Calculated properties

Formula; Space group; Functional; Result
orthorhombic CaScHf₂N₄; #74; r2SCAN; "electron occupation of the 3d subshell per scandium atom 1.5; centroid of the occupied Sc 3d PDOS (E_F = 0) -3.74 eV; electron occupation of the 5d subshell per hafnium atom 2.1; centroid of the occupied Hf 5d PDOS (E_F = 0) -4.67 eV; electron occupation of the 2p subshell per nitrogen atom 4.3; centroid of the occupied N 2p PDOS (E_F = 0) -4.37 eV"
rhombohedral SbAs (antimony arsenide); #160; r2SCAN+rVV10; "electron occupation of the 4p subshell per arsenic atom 3.4; centroid of the occupied As 4p PDOS (E_F = 0) -3.75 eV"
monoclinic Zr₆Fe₂N; #14; r2SCAN; "electron occupation of the 4d subshell per zirconium atom 3.0; centroid of the occupied Zr 4d PDOS (E_F = 0) -1.82 eV; electron occupation of the 3d subshell per iron atom 6.9; centroid of the occupied Fe 3d PDOS (E_F = 0) -1.95 eV; electron occupation of the 2p subshell per nitrogen atom 4.1; centroid of the occupied N 2p PDOS (E_F = 0) -4.84 eV"
monoclinic YAg(IO₃)₄; #9; r2SCAN+rVV10; "electron occupation of the 2p subshell per oxygen atom 4.9; mean energy of the filled oxygen 2p states measured from the valence band edge -3.45 eV"
orthorhombic Zr₂Al₅Si; #55; r2SCAN; "electron occupation of the 4d subshell per zirconium atom 3.5; centroid of the occupied Zr 4d PDOS (E_F = 0) -2.94 eV; electron occupation of the 3p subshell per aluminum atom 2.1; centroid of the occupied Al 3p PDOS (E_F = 0) -4.19 eV; electron occupation of the 3p subshell per silicon atom 2.7; centroid of the occupied Si 3p PDOS (E_F = 0) -4.19 eV"
monoclinic W₃Mo₈; #12; r2SCAN; "electron occupation of the 5d subshell per tungsten atom 4.8; centroid of the occupied W 5d PDOS (E_F = 0) -3.11 eV; electron occupation of the 4d subshell per molybdenum atom 5.2; centroid of the occupied Mo 4d PDOS (E_F = 0) -3.04 eV"
monoclinic C₂H₈Br₃CdN; #14; r2SCAN+rVV10; "electron occupation of the 2p subshell per nitrogen atom 3.5; mean energy of the filled nitrogen 2p states measured from the valence band edge -7.45 eV; electron occupation of the 1s subshell per hydrogen atom 0.6; mean energy of the filled hydrogen 1s states measured from the valence band edge -5.52 eV; electron occupation of the 4d subshell per cadmium atom 10; mean energy of the filled cadmium 4d states measured from the valence band edge -6.96 eV"
monoclinic C₁₃H₇F₄N; #4; r2SCAN+rVV10; "electron occupation of the 2p subshell per fluorine atom 5.2; mean energy of the filled fluorine 2p states measured from the valence band edge -6.41 eV"
monoclinic Ba₄IrAu; #15; r2SCAN+rVV10; "electron occupation of the 5p subshell per barium atom 6.0; centroid of the occupied Ba 5p PDOS (E_F = 0) -14.08 eV; electron occupation of the 5d subshell per iridium atom 8.9; centroid of the occupied Ir 5d PDOS (E_F = 0) -1.90 eV; electron occupation of the 5d subshell per gold atom 9.8; centroid of the occupied Au 5d PDOS (E_F = 0) -4.80 eV"
monoclinic Sr₂PtGaN; #11; r2SCAN; "electron occupation of the 5d subshell per platinum atom 9.3; centroid of the occupied Pt 5d PDOS (E_F = 0) -3.13 eV; electron occupation of the 4s subshell per gallium atom 1.2; centroid of the occupied Ga 4s PDOS (E_F = 0) -6.70 eV; electron occupation of the 4p subshell per gallium atom 2.0; centroid of the occupied Ga 4p PDOS (E_F = 0) -3.22 eV"
hexagonal La₂Fe₂I; #194; r2SCAN+rVV10; "electron occupation of the 5d subshell per lanthanum atom 2.3; centroid of the occupied La 5d PDOS (E_F = 0) -2.07 eV; electron occupation of the 4f subshell per lanthanum atom 0.2; centroid of the occupied La 4f PDOS (E_F = 0) -1.61 eV; electron occupation of the 3d subshell per iron atom 6.8; centroid of the occupied Fe 3d PDOS (E_F = 0) -2.29 eV"
Rb3AcPu2Te6; C2/m; r2SCAN+rVV10; "electron occupation of the 4p subshell per rubidium atom 6.0; mean energy of the filled rubidium 4p states measured from the valence band edge -11.45 eV; electron occupation of the 6d subshell per actinium atom 1.8; electron occupation of the 5f subshell per actinium atom 0.4; mean energy of the filled actinium 5f states measured from the valence band edge -2.75 eV; electron occupation of the 6d subshell per plutonium atom 2.0"
monoclinic Cs₃AuHF; #11; r2SCAN+rVV10; "electron occupation of the 5p subshell per cesium atom 6.0; mean energy of the filled cesium 5p states measured from the valence band edge -7.99 eV; electron occupation of the 5d subshell per gold atom 10; mean energy of the filled gold 5d states measured from the valence band edge -1.90 eV; electron occupation of the 1s subshell per hydrogen atom 1.6; mean energy of the filled hydrogen 1s states measured from the valence band edge -0.16 eV"
Zr5ZnSb9; P4/n; r2SCAN; "electron occupation of the 5p subshell per antimony atom 3.5; centroid of the occupied Sb 5p PDOS (E_F = 0) -3.09 eV"
triclinic C₁₀H₁₈Cu₂N₄O₁₀; #2; r2SCAN+rVV10; "electron occupation of the 2p subshell per carbon atom 2.3; mean energy of the filled carbon 2p states measured from the valence band edge -5.73 eV; electron occupation of the 2p subshell per oxygen atom 4.8; mean energy of the filled oxygen 2p states measured from the valence band edge -4.03 eV"
orthorhombic ZrTi₁₂Sn₃; #47; r2SCAN; "electron occupation of the 4d subshell per zirconium atom 3.4; centroid of the occupied Zr 4d PDOS (E_F = 0) -1.24 eV; electron occupation of the 3d subshell per titanium atom 2.9; centroid of the occupied Ti 3d PDOS (E_F = 0) -1.23 eV; electron occupation of the 5s subshell per tin atom 1.4; centroid of the occupied Sn 5s PDOS (E_F = 0) -8.32 eV"